At the PBEsol+DMFT level, Ru5Ge (space group No. 10) ([010] axis strained by +2%, remaining dimensions unchanged) shows a Sommerfeld coefficient γ of 18.426 mJ/(mol K²).

At the PBEsol+DMFT level, Co4Cu (space group R-3m) shows a Sommerfeld coefficient γ of 53.40 mJ/(mol K²).